First-principles data

r2SCAN+rVV10 predicts that cubic Sm3Au3Bi4 in I-43d (T/K = 600) has a lattice thermal conductivity of 0.73 W/mK, a κL (isotopically pure) of 0.76 W/mK, a lattice thermal conductivity at a grain size of 100 nm of 0.58 W/mK, a thermal diffusivity of the lattice of 0.46 mm²/s, a volumetric heat capacity at constant volume of 1.58 MJ/(m³ K) and a heat-capacity-weighted phonon–phonon linewidth in per cent of frequency of 3.5. r2SCAN shifted to the HSE06 gap gives KCu2Sc3Se6 in C2/m a theoretical absorption onset relative to the band gap of 0.44 eV, a threshold energy for direct absorption of 10 per micrometer of 2.44 eV, a direct optical absorption coefficient α at λ = 589 nm of 5.7 per μm and an ideal solar cell efficiency for a 0.5 μm thick absorber with direct absorption only of 18.0 %. r2SCAN meta-GGA gives monoclinic Ca2Pd2Ag3 in C2/m an absorption cross section per unit volume of a small sphere in water from 400 to 700 nm of 29 μm²/μm³ and an absorption cross section per unit volume of a small sphere in water from 700 to 1350 nm of 6.7 μm²/μm³. r2SCAN + SOC gives electrons in Ag2MgO4 in I41/a (remark: The undoped crystal's own electrons and holes change the coefficient by 10 μV/K or more up to 10¹⁸ per cm³ at 900 K, and the second set's often at heavier doping and lower temperature too. Those values hang on the gap, and on giving electrons and holes the same relaxation time. r2SCAN usually makes a gap too narrow) a thermopower at room temperature for a doping level of 1e+18 cm⁻³ of -584 uV/K, a thermopower at room temperature for a doping level of 1e+19 cm⁻³ of -387 uV/K, a thermopower at room temperature for a doping level of 1e+20 cm⁻³ of -198 uV/K and a thermopower at room temperature for a doping level of 1e+21 cm⁻³ of -68 uV/K. r2SCAN meta-GGA predicts that orthorhombic Ca2Pd2Pt6P in Amm2 has an EFG tensor eigenvalue Vzz for Ca of 1.50 ×10²¹ V/m², a Ca quadrupolar asymmetry parameter ηQ of 0.33, a Ca quadrupolar coupling constant CQ (absolute value) of 1.48 MHz, a highest Ca NQR frequency of 0.313 MHz, an EFG tensor eigenvalue Vzz for P of -3.00 ×10²¹ V/m² and a P quadrupolar asymmetry parameter ηQ of 0.90. r2SCAN meta-GGA gives Pt3Al2 in P-3m1 a colour parameter L* of 82, a CIELAB a* of -1, a colour coordinate b* of 6 and a C* of 6. r2SCAN meta-GGA predicts that HfRh on AlN(0001) has an interface energy of 1.71 J/m^2. r2SCAN and r2SCAN+rVV10 gives triclinic ZnIn2TeS3 in P1 (remark: signs depend on the cell's orientation) a r63^ion of -1.25 pm/V, a r52^ion of -0.71 pm/V, a r41^ion of -0.62 pm/V, a r22^ion of -0.97 pm/V, a r11^ion of -0.50 pm/V and a r43^ion of -0.62 pm/V. r2SCAN+U gives monoclinic Sr2Ni(SeO3)2Cl2 in P2_1/c a net magnetization of 0.00 μ_B/atom. r2SCAN meta-GGA gives ZrNiAl-type YbPdSn a width of the hyperbolic region of 0.00 eV and a mean imaginary part of the interband dielectric function from 800 to 2500 nm of 33. rev-vdW-DF2 gives monoclinic RhCuTe4 in P2/m (-1.6% [100] uniaxial strain) a D(E) averaged from about 0.2 eV below to about 0.2 eV above EF of 0.321 states/eV per atom. r2SCAN meta-GGA predicts that the (001) surface of tetragonal CaSiP2 in I-42d (terminated by half a layer of P over CaSi, from the bulk band edges) has a surface electron affinity of 3.20 eV. PBEsol + SOC gives Y3SnC in Pm-3m a ħΩ_p of 3.1 eV, an rms Fermi velocity of 0.45 ×10⁶ m/s, a N(EF) for both spins of 0.41 per eV per atom, a λ of 0.22, a transport electron-phonon coupling constant of 0.25 and a phonon energy at which the cumulative transport electron-phonon coupling reaches half its total of 18 meV. PET-OMat-S (machine-learned potential) gives an isolated sheet of SnZrS2Se2 (remark: without LO-TO splitting) a highest Γ-point phonon frequency of 311 cm-1. r2SCAN with HSE06 band edges gives the point defect Sm_Ba in tetragonal Ba2HfO4 in I4/mmm (remark: further charges may be stable; 4f levels left out) an ε(+/0) − Ev of 4.76 eV and an Ec − ε(+/0) of 0.09 eV. HSE06 hybrid DFT gives rhombohedral GdRhH6 in R-3m a wavenumber of the lowest-lying optical phonon at the Brillouin zone centre (negative if imaginary) of 69.71 cm-1.